Computed values

1. BiZnK in P4/nmm: DFT (PBEsol) cell volume V 179.7 Å³, number of formula units Z 2, volume per atom 29.95 Å³
2. CsSc(SeO3)2 in Pnma: DFT-LDA unit cell volume 642.4 Å³, number of formula units Z 4
3. ordered Ti0.5Zr0.5Ni in Fm-3m: RPBE unit-cell volume (16 atoms) 244.5 Å³, volume per atom 15.28 Å³
4. Ir3Te5Se in Cm: PET-OMat-S (machine-learned potential) unit-cell volume 430.0 Å³, number of atoms in the cell 18, volume per atom 23.89 Å³
5. LaCd4Ba in F-43m: DFT (PBEsol) unit-cell volume 637.8 Å³, number of atoms in the cell 24
6. PNS in P32: r²SCAN+D4 cell volume 144.5 Å³, number of atoms in the cell 9, volume per atom 16.06 Å³
7. AlGaBAs3 in P3m1: PET-MAD-S 1.6 (machine-learned potential) volume of the conventional unit cell (12 atoms) 237.1 Å³
8. PbSrF4 in P4/nmm: vdW-DF-C09 unit cell volume (12 atoms) 188.7 Å³, volume per atom 15.73 Å³
9. La3Pd4 in R-3: r²SCAN+rVV10 conventional cell volume (hexagonal axes, 42 atoms) 969.4 Å³
10. Y6P3TeSe2 in C2/m: hybrid DFT (HSE06) unit-cell volume (Z = 2) 577.3 Å³
11. GaCuSeS in Cc: DFT (r2SCAN) conventional cell volume 322.1 Å³, number of formula units Z 4
12. Al5As4Sb in C2/m: DFT (PBEsol) volume of the conventional unit cell 382.5 Å³, number of formula units Z 2
13. KInSe2 in C2/c: r²SCAN+D3 unit cell volume 2005 Å³, number of formula units Z 16
14. Co15B16As in Cm: DFT (r2SCAN) cell volume V (64 atoms) 499.8 Å³, volume per atom 7.810 Å³
15. RuPd in P-3m1: r²SCAN+rVV10 unit cell volume 56.55 Å³, number of formula units Z 2
16. RbCsS in P42/mmc: DFT-LDA volume of the conventional unit cell 229.8 Å³, number of formula units Z 2
17. Sc5Ge2S3 in I4/mmm: DFT (r2SCAN) unit cell volume 382.0 Å³, number of atoms in the cell 20
18. AlMn4V3 in Pmmm: DFT (r2SCAN) unit-cell volume 108.5 Å³, number of formula units Z 1, volume per atom 13.56 Å³
19. ordered Ta0.25Nb0.75N in Pmm2: MACE-MPA-0 (machine-learned potential) cell volume (8 atoms) 87.82 Å³
20. AlB2-type NbB2 in P6/mmm: DFT (PBEsol) volume of the conventional unit cell 27.22 Å³, number of atoms in the cell 3, volume per atom 9.075 Å³
21. Y12MgCo5 in Immm: DFT (r2SCAN) unit-cell volume 910.4 Å³, number of atoms in the cell 36, volume per atom 25.29 Å³
22. La4P2O3 in P-6m2: DFT (PBE) cell volume V 201.5 Å³, number of formula units Z 1
23. Ge2N2O in Cmc21: MACE-MPA-0+D3(BJ) (machine-learned potential) cell volume V 275.5 Å³, number of formula units Z 4
24. BiHgLa in P4/nmm: optB86b-vdW cell volume (6 atoms) 185.5 Å³